Mg₄ZrN₄ (P-1), magnesium-site lithium (Li_Mg), Wyckoff site 2i, x = 0.24, y = 1.0, z = 0.08 / r2SCAN with HSE06 band edges (remark: further charges may be stable) / zero-phonon line for electron capture in charge state 0 1.71 eV / relaxation energy E_rel (electron capture, initial charge 0) 0.59 eV / mean phonon energy E_ph for capture of an electron by the 0 charge state 63 meV / HR factor S, lower limit (e⁻ capture, charge state 0) 9.4 / classical barrier for electron capture by multiphonon emission at a center of charge 0 0.53 eV / emission peak energy for radiative electron capture in charge state 0 1.12 eV
V₁₂PdGe₃ (Pmmm) / r2SCAN / V 3d PDOS per atom integrated over occupied states 4.0 / centroid of the occupied V 3d PDOS (E_F = 0) -1.58 eV / Pd 4d PDOS per atom integrated over occupied states 9.0 / centroid of the occupied Pd 4d PDOS (E_F = 0) -4.65 eV / Ge 4s PDOS per atom integrated over occupied states 1.3 / centroid of the occupied Ge 4s PDOS (E_F = 0) -9.71 eV
Ba₂SrTi₂O₇ (I4/mmm) / r2SCAN / formation energy from the elements -3.35 eV atom⁻¹
Ca2CoReO6 (P21/c) / r2SCAN / magnitude of the Co spin magnetic moment with spin-orbit coupling 2.52 Bohr magnetons / magnitude of the Re spin magnetic moment with spin-orbit coupling 0.37 Bohr magnetons
Sr10Ge6F (I-42m) / r2SCAN / calculated VBM–CBM gap 0.00 eV
Cu₃InTiTe₄ (P2₁/m) / r2SCAN+rVV10 / cell volume per atom 26.1 Å3/atom
HfNiCuSi₂ (I-4m2) / r2SCAN / hafnium 5d density of states at the Fermi energy per eV per hafnium atom 0.52 / nickel 3d density of states at the Fermi energy per eV per nickel atom 0.27 / copper 3d density of states at the Fermi energy per eV per copper atom 0.066 / silicon 3p density of states at the Fermi energy per eV per silicon atom 0.12
Zn0.875Mg0.125V2O4 (I41/a), random alloy / HSE06 / calculated VBM–CBM gap 2.78 eV